- gamma-CuTi, applied [100]–[001] shear of +4.5%: PET-OMAD-S (machine-learned potential) lowest optical phonon at the zone centre (negative if imaginary) 165.6 cm⁻¹
- KLaSi(CN2)4 in P21212, holes: HSE06 with spin–orbit coupling Seebeck coefficient at 900 K (doping 1e+18 per cm³) 770 μV/K, Seebeck coefficient at 900 K (doping 1e+19 per cm³) 571 μV/K, Seebeck coefficient at 900 K (doping 1e+20 per cm³) 373 μV/K, Seebeck coefficient at 900 K (doping 1e+21 per cm³) 172 μV/K
- SnMg2GeP4 in I-4, tetragonal, P 2p, reference: CoP, in space group 62: r²SCAN binding energy from the valence band top 127.42 eV, binding energy shift -2.08 eV, initial state part of the shift -2.58 eV, screening part of the shift 0.50 eV
- C17H12FNO in P-1, triclinic: r2SCAN+rVV10 energy above hull 211 meV/atom, cohesive energy 5.37 eV/atom, density 1.46 g/cm³
- Pt6CoV2 in Fmmm, orthorhombic: r²SCAN mean Bader charge (V) 1.36 e, mean Bader charge (Co) 0.45 e, mean Bader charge (Pt) -0.53 e
- Pd2Mg4Sc5 in Pbam, orthorhombic: r²SCAN states at the Fermi level per eV per atom of its element (Sc 3d) 1.34, states at the Fermi level per eV per atom of its element (Pd 4d) 0.088
- C14H14ClNO4 in Cc, monoclinic: r2SCAN+rVV10 electrons per atom (filled shells, C 2p) 2.6, band centre from the valence band top (filled shells, C 2p) -5.40 eV, electrons per atom (filled shells, H 1s) 0.7, band centre from the valence band top (filled shells, H 1s) -5.89 eV, electrons per atom (filled shells, O 2p) 4.3, band centre from the valence band top (filled shells, O 2p) -4.41 eV
- stannite copper manganese tin sulfide in I-42m, tetragonal, (110) in-plane biaxial strain of +1.5%: GGA-PBEsol lowest optical phonon at the zone centre (negative if imaginary) 73.00 cm⁻¹
- glassy (ZrO2)0.414(HfO2)0.299(La2O3)0.149(MgO)0.138: r2SCAN+rVV10 (remark: a learned potential made the glass; this method failed its lab check; its conductivities tend to be low) Allen-Feldman thermal conductivity (100 K) 0.415 W/(m K), Allen-Feldman thermal conductivity (150 K) 0.578 W/(m K), Allen-Feldman thermal conductivity (200 K) 0.696 W/(m K), Allen-Feldman thermal conductivity (250 K) 0.778 W/(m K), Allen-Feldman thermal conductivity (400 K) 0.904 W/(m K), Allen-Feldman thermal conductivity (500 K) 0.942 W/(m K)
- SbSe in P-3m1, trigonal, Cl_{Se} (site 3 of 3), sublattice concentration 1/24: r2SCAN+D3(BJ) substitution energy 0.06 eV
- Sn4Pd6Ba in P-6m2, hexagonal: r²SCAN absorption of a small sphere in water (400 to 700 nm) 22 μm²/μm³, absorption of a small sphere in water (700 to 1350 nm) 6.3 μm²/μm³
- PdCaAs in P6_3/mmc, hexagonal: r²SCAN quadrupole coupling size (As) 53.2 MHz, highest NQR line (As) 26.6 MHz
- ordered GeTe0.2Se0.8 in C2/m, monoclinic, conduction-band electrons: HSE06 with spin–orbit coupling Seebeck coefficient at 600 K (doping 1e+18 per cm³) -251 μV/K, Seebeck coefficient at 600 K (doping 1e+19 per cm³) -354 μV/K, Seebeck coefficient at 600 K (doping 1e+20 per cm³) -197 μV/K, Seebeck coefficient at 600 K (doping 1e+21 per cm³) -100 μV/K
- TaSi2(10-11) on InGaSb2(100) [zincblende (110)]: r2SCAN+rVV10 shortest distance across 2.53 Å, interface dipole 0.47 eV
- Ag5Ge in Cmmm: r²SCAN volume 17.3 Å³ per atom
- ilmenite-type zinc metasilicate, at T = 300 K: r²SCAN frequency below which heat is carried in 100 nm grains (50%) 115 cm-1, frequency below which heat is carried in 100 nm grains (90%) 448 cm-1